Computed values

Crystal & Symmetry & Functional & Result \\
\hline
Cu4 S4 Ti1 & I-42m, no. 121 & PET-OMAD-S (machine-learned potential) & unit-cell volume 299.9 Å³; number of formula units Z 2 \\
Cr2 Ta3 W3 & Immm, no. 71 & r²SCAN & unit-cell volume 249.3 Å³; number of formula units Z 2; volume per atom 15.58 Å³ \\
In7 Pb2 & P-31m, no. 162 & vdW-DF-cx & unit-cell volume (9 atoms) 243.2 Å³ \\
ordered Mg$_{0.5}$Zn$_{0.5}$S & I-42d, no. 122 & MACE-MPA-0 (machine-learned potential) & unit-cell volume (16 atoms) 346.5 Å³ \\
cesium perrhenate & Pnma, no. 62 & r²SCAN & unit-cell volume (Z = 4) 493.2 Å³ \\
Cu1 In1 Si1 Te4 & I-4, no. 82 & SevenNet-0 (machine-learned potential) & unit-cell volume (14 atoms) 444.5 Å³ \\
wurtzite AlAs & P63mc & GFN1-xTB (tight binding) & unit-cell volume (Z = 2) 86.76 Å³; volume per atom 21.69 Å³ \\
In2NP & P-4m2 & PET-OMAD-S (machine-learned potential) & unit-cell volume 80.12 Å³; number of formula units Z 1; volume per atom 20.03 Å³ \\